Task: estimate the r2SCAN and HSE06 result for Gd3ZnAlS7 [P63] (remark: signs depend on the cell's orientation).
Answer: piezoelectric stress coefficient (e14) 0.05 C/m², piezoelectric stress coefficient (e15) 0.10 C/m², piezoelectric stress coefficient (e31) -0.16 C/m² and piezoelectric stress coefficient (e33) -1.02 C/m²

Task: estimate the HSEsol+SOC result for orthorhombic Nb₂Pd₃ [Immm] (-3% uniaxial strain parallel to [010]).
Answer: density of states within about 0.2 eV of the Fermi level 0.556 states/eV per atom

Q: What does r2SCAN + SOC give for CuMnTeSe [R3m]?
A: The orbital moments (spins along b, Cu) is 0.006 μB.

Q: What does the study of doping limits (r2SCAN, against HSE06's band edges) give for tetragonal Li₄WO₅ [I4]?
A: The n-type doping limit below the conduction-band bottom is -0.04 eV.

Task: estimate the HSE06 result for triclinic Co₂MnPaO₆ [P1].
Answer: calculated least direct gap 2.91 eV and calculated band gap with spin-orbit coupling 2.65 eV

Q: What does r2SCAN+D3(BJ)-ATM give for tetragonal SrCaO₂ [I4₁/amd] (-3% uniaxial strain parallel to [110])?
A: The lowest optical phonon at the zone centre (negative if imaginary) is 135.1 cm⁻¹, the mean electronic relative permittivity is 3.542 and the long-wavelength refractive index (mean over directions) is 1.882.

Q: What does r2SCAN and r2SCAN+rVV10 give for tetragonal Ba₂HfTe₂S₂ [I4/mmm]?
A: The highest polar longitudinal frequency is 377 cm-1.

Task: estimate the r2SCAN+U+rVV10 result for NaCuPuCl6 [P-31c].
Answer: field gradient Vzz (Na) -0.103 ×10²¹ V/m², field gradient's asymmetry (Na) 0.39, quadrupole coupling size (Na) 0.259 MHz, highest NQR line (Na) 0.133 MHz, field gradient Vzz (Cu) -1.15 ×10²¹ V/m² and field gradient's asymmetry (Cu) 0.73

Q: What does r2SCAN give for tetragonal ScCo₂IrB [P4/mmm]?
A: The field gradient Vzz (Sc) is 2.61 ×10²¹ V/m², the field gradient's asymmetry (Sc) is 0.00, the quadrupole coupling size (Sc) is 13.9 MHz, the highest NQR line (Sc) is 2.98 MHz and the field gradient Vzz (Co) is -5.40 ×10²¹ V/m².

Q: What does r2SCAN give for tetragonal Ni₆GaAl [P4/mmm]?
A: The plasma frequency is 4.11 eV, the rms Fermi velocity is 3.80 ×10⁵ m/s, the resistivity times mean free path is 12.6 ×10⁻¹⁶ Ω m², the lowest plasma frequency is 3.96 eV, the highest plasma frequency is 4.19 eV and the resistivity times mean free path along best axis is 12.3 ×10⁻¹⁶ Ω m².

Task: estimate the r2SCAN result for tetragonal VSb₂ [I4/mcm] (remark: metallic, and in good metals electrons carry most of the heat).
Answer: bulk over shear modulus 2.03, longitudinal sound speed 3.95 km/s, transverse sound speed 2.16 km/s, mean sound speed 2.40 km/s, Debye temperature 258 K and minimum lattice thermal conductivity 0.60 W/(m K)

Task: estimate the PBEsol result for UAl3 [Pm-3m].
Answer: spin moment of U 1.85 μB